compound; space group; theory; remark; total spin moment [μB/formula unit]
Pb2MnO4; #114; revTPSS; in its own antiferromagnetic order; 0.00
Ru2H; #162; r2SCAN; -; 0.00
TaSeS; #164; r2SCAN+rVV10; -; 0.00
SrTe3; #113; r2SCAN+rVV10; -; 0.00